Calculated properties

r2SCAN meta-GGA run on tetragonal Sr3ZnON2 (P4/mmm, no. 123), at 600 K finished: phonon frequency at 50% of cumulative κ_lat (grain size 100 nm) = 88 cm⁻¹, phonon frequency at 90% of cumulative κ_lat (grain size 100 nm) = 273 cm⁻¹
r2SCAN+rVV10 run on rhombohedral CdInSbS (R3m, no. 160), at 300 K finished: phonon frequency at 50% of cumulative κ_lat (grain size 100 nm) = 39 cm⁻¹, phonon frequency at 90% of cumulative κ_lat (grain size 100 nm) = 82 cm⁻¹